Simulation summary

| Crystal | Space group | Method | Unit cell volume [Å³] | Number of atoms in the cell |
|---|---|---|---|---|
| LaPd6Sn | No. 225 | LDA | 519.4 | 32 |